{"compound": "BeZnSi2As4", "space_group": "I-42m", "method": "r²SCAN", "net moment [μB/formula unit]": 0.00}
{"compound": "Ru5Rh4", "space_group": "I4/mmm", "method": "r2SCAN+rVV10", "net moment [μB/formula unit]": 0.00}
{"compound": "SrFe2O3(O2)", "space_group": "Amm2", "method": "r2SCAN+U", "net magnetic moment [μB per formula unit]": 0.00}
{"compound": "MnFe4N5", "space_group": "I4/m", "method": "r²SCAN", "net moment per formula unit [μB]": 0.00}
{"compound": "Ag3SiF8", "space_group": "C222", "method": "r²SCAN", "net moment per formula unit [μB]": 1.00}
{"compound": "ditin pyrophosphate", "space_group": "Fdd2", "method": "r²SCAN", "total magnetic moment [μB per formula unit]": 0.00}
{"compound": "AgScMoO5", "space_group": "Pca2_1", "method": "r²SCAN", "net moment [μB/formula unit]": 0.00}
{"compound": "HfVMo", "space_group": "Imma", "method": "r²SCAN", "net magnetisation per formula unit [μB]": 0.00}
{"compound": "Ni4Ag", "space_group": "R-3m", "method": "HISS", "remark": "another spin order may be lower", "magnetic moment [μB/formula unit]": 3.69}
{"compound": "YAl3S6", "space_group": "Pa-3", "method": "r2SCAN+rVV10", "magnetic moment [μB per formula unit]": 0.00}
{"compound": "Cu5InSi2Se8", "space_group": "C2", "method": "r2SCANh", "magnetic moment [μB per formula unit]": 0.00}
{"compound": "antimony arsenide", "space_group": "P2/m", "method": "r2SCAN+rVV10", "magnetic moment [μB per formula unit]": 0.00}
{"compound": "Zr5N6", "space_group": "C2/m", "method": "r²SCAN", "net magnetisation per formula unit [μB]": 0.00}
{"compound": "Mn2Zr2CSn2", "space_group": "I4/mmm", "method": "MS0", "remark": "another spin order may be lower", "net moment [μB/formula unit]": 6.51}
{"compound": "MgCdSi2AsP3", "space_group": "P1", "method": "r²SCAN", "net magnetic moment [μB/formula unit]": 0.00}
{"compound": "SrNiPbSn", "space_group": "Cmcm", "method": "r²SCAN", "net moment per formula unit [μB]": 0.00}
{"compound": "MgPd6BBi", "space_group": "F-43m", "method": "r²SCAN", "total magnetic moment [μB per formula unit]": 0.00}
{"compound": "Mn3FeNi4", "space_group": "I4/mmm", "method": "PBEsol", "total spin moment [μB per formula unit]": 16.06}
{"compound": "CoPt", "space_group": "Pm-3m", "method": "PBE", "remark": "another spin order may be lower", "magnetic moment [μB/formula unit]": 2.32}
{"compound": "Li2GdPb6", "space_group": "F-43m", "method": "r²SCAN", "magnetic moment per formula unit [μB]": 0.00}
{"compound": "Pd2TiO6", "space_group": "P42/mnm", "method": "r²SCAN", "magnetic moment [μB per formula unit]": 0.00}
{"compound": "Fe2GeO4", "space_group": "Fd-3m", "method": "HSE06+D3", "remark": "D3 may have made this false; in its own antiferromagnetic order", "total magnetic moment [μB/formula unit]": 0.00}
{"compound": "Sc3Hf2Sn3", "space_group": "Pnma", "method": "r²SCAN", "total spin moment per formula unit [μB]": 0.00}
{"compound": "ScRe2Os2B3C2", "space_group": "P6_3/mmc", "method": "r²SCAN", "total spin moment per formula unit [μB]": 0.00}